Computed values

At the r2SCAN+rVV10 level, cubic GaAs(100) covered by orthorhombic FeP2(101) shows a shortest nearest-neighbor distance across the interface of 2.33 Å.

According to r2SCAN+rVV10, tetragonal BaSe3(101) covered by rhombohedral Bi4Se3(0001) has a shortest nearest-neighbor distance across the interface of 3.28 Å and an interface dipole of 0.18 eV.

According to r2SCAN+rVV10, R-3m PtCoO2(01-12) on P4/nmm BaHfN2(001) has a shortest nearest-neighbor distance across the interface of 2.74 Å and an interface dipole of 2.93 eV.

According to r2SCAN+rVV10, P-3m1 Ti2O(0001) on P-3m1 SrMg2As2(10-11), fit 3 has a shortest nearest-neighbor distance across the interface of 2.47 Å and an interface dipole of 2.38 eV.

According to r2SCAN+rVV10, I4/mmm Gd2BiO2(001) on Fm-3m LiF(100) has a shortest nearest-neighbor distance across the interface of 3.39 Å and an interface dipole of 0.233 eV.

At the r2SCAN+rVV10 level, orthorhombic Si2CN4(100) covered by cubic AuZn(100) shows a shortest nearest-neighbor distance across the interface of 1.95 Å and an interface dipole of -0.664 eV.

At the r2SCAN+rVV10 level, cubic CdTe(110) covered by orthorhombic Cu3Al(100) shows a shortest nearest-neighbor distance across the interface of 2.56 Å and an interface dipole of 0.610 eV.

According to r2SCAN+rVV10, cubic Sc2O3(110) covered by orthorhombic YSi(001) has a shortest nearest-neighbor distance across the interface of 2.21 Å and an interface dipole of 1.01 eV.

At the r2SCAN+rVV10 level, hexagonal LiO(10-10) covered by orthorhombic YSi(010) shows a shortest nearest-neighbor distance across the interface of 2.01 Å and an interface dipole of 0.83 eV.

According to r2SCAN+rVV10, trigonal CaMg2Sb2(0001) covered by cubic YB6(110) has a shortest nearest-neighbor distance across the interface of 2.36 Å and an interface dipole of 2.18 eV.

At the r2SCAN+rVV10 level, tetragonal HfGeO4(001) covered by monoclinic NbAs2(20-1) shows a shortest nearest-neighbor distance across the interface of 1.99 Å and an interface dipole of 0.534 eV.

According to r2SCAN+rVV10, hexagonal MoTe2(0001) covered by orthorhombic TaB(001) has a shortest nearest-neighbor distance across the interface of 2.83 Å and an interface dipole of -0.46 eV.

According to r2SCAN+rVV10, orthorhombic LaBO3(011) covered by orthorhombic LaRh(001) has a shortest nearest-neighbor distance across the interface of 2.16 Å and an interface dipole of 1.95 eV.

According to r2SCAN+rVV10, Pnma CoB(001) on Pca21 ZrO2(100) has a shortest nearest-neighbor distance across the interface of 1.39 Å and an interface dipole of 0.17 eV.

According to r2SCAN+rVV10, P6/mmm YSi2(10-11) on C2/m Zn2V2O7(110) has a shortest nearest-neighbor distance across the interface of 1.77 Å and an interface dipole of -1.06 eV.

According to r2SCAN+rVV10, hexagonal Na3Sb(0001) covered by trigonal PdTe2(0001) has a shortest nearest-neighbor distance across the interface of 3.03 Å and an interface dipole of 1.93 eV.